Computed values

tetragonal Cu$_2$GeF$_6$ (space group P4$_2$/mnm, #136) | r²SCAN | d$_{NN}$(Ge–F): 1.80 Å | d$_{NN}$(Cu–F): 2.17 Å
Ta5Al3C (space group P63/mcm) | r²SCAN | intraband plasma frequency Ω$_p$: 2.9 eV | Fermi-surface rms of the electron group velocity: 0.41 ×10⁶ m/s | N_↑(E$_F$) + N_↓(E$_F$): 0.30 per eV per atom | λ$_e$-ph: 0.37 | transport electron-phonon coupling constant: 0.35 | energy below which phonons contribute 50% of the transport coupling constant λ$_{tr}$: 14 meV
tetragonal Ir$_2$VGa (space group P4/mmm, #123) | r²SCAN | log-log slope of magnetic moment versus volume: 3.83 | inverse volume compressibility: 260 GPa
BaSrAuSb (space group F-43m) | HSE06 with spin–orbit coupling | intrinsic Seebeck coefficient at 600 K: -151 μV K⁻¹ | intrinsic Seebeck coefficient at 900 K: -71 μV K⁻¹
hexagonal W$_4$ZnGeC$_2$ (space group P$\bar{6}$m2, #187) | PET-OMAD-S (machine-learned potential) | min. optical phonon freq. at Γ (imag. as negative): 55.97 cm^-1
cubic Ni(111)/cubic TiN(100) junction | r2SCAN+rVV10 | interface separation energy: 2.56 J/m^2 | d$_{min}$ (film–substrate): 2.00 Å | contact potential difference: 2.05 eV
triclinic Y$_2$Cr$_3$O$_{12}$ (space group P$\bar{1}$, #2) | r²SCAN | average Bader volume per Y atom: 12.3 Å³ | average Bader volume per Cr atom: 6.7 Å³ | average Bader volume per O atom: 14.1 Å³
orthorhombic BaHfSe$_3$ (space group Cmcm, #63) | r2SCAN with spin–orbit coupling | VB spin splitting: 0.00 meV | valence-band spin-splitting coefficient α: 0.00 eV Å | CB spin splitting: 0.00 meV | k-linear conduction-band spin-splitting coefficient: 0.00 eV Å
orthorhombic HfSi$_2$O$_3$N$_2$ (space group Pbam, #55), temperature: 300, grain: 20 | HSE06 | BTE-calculated κ$_{latt}$ in the direction of easiest heat flow at room temperature (DFT-HSE06): 50.92 W m⁻¹ K⁻¹ | average isotopically pure lattice thermal conductivity at room temperature (BTE, HSE06): 29.28 W m⁻¹ K⁻¹ | relative contribution of four-phonon processes to the scattering of heat-carrying modes at room temperature, from the Boltzmann transport equation with HSE06: 8.5 % | phonon mean free path at which the normalized cumulative κ$_L$ reaches 0.5 (BTE with HSE06, T = 300 K): 110.5 nm | a-axis lattice thermal conductivity at room temperature (BTE, HSE06): 19.35 W m⁻¹ K⁻¹ | BTE-calculated LTC along the b axis at room temperature using HSE06: 16.82 W m⁻¹ K⁻¹
trigonal HfTa$_2$W$_3$ (space group P$\bar{3}$m1, #164), on the lattice of TiTa2W3 | rev-vdW-DF2 | density of states within about 0.2 eV of the Fermi energy: 0.942 states/eV per atom
orthorhombic TlCaBr$_3$ (space group Cmcm, #63) | r2SCAN+rVV10 | electron m* (∥ a): 0.43 m₀ | electron effective mass along [010]: 0.51 m₀ | effective electron mass in the c direction: 0.62 m₀
monoclinic MgVI$_4$ (space group P2/m, #10) | PET-OMat-S+D3(BJ) (machine-learned potential) | min. optical phonon freq. at Γ (imag. as negative): 63.50 cm^-1